Computed values

[a dielectric-dependent hybrid + SOC] β-Al1.25In0.5Ga0.25O3/β-Al0.5In0.25Ga1.25O3 heterojunction grown on β-Al1.25In0.5Ga0.25O3(010): CBM of β-Al0.5In0.25Ga1.25O3 relative to β-Al1.25In0.5Ga0.25O3 = -0.205 eV, theoretical energy gap of β-Al1.25In0.5Ga0.25O3 = 5.591 eV, theoretical energy gap of β-Al0.5In0.25Ga1.25O3 = 5.130 eV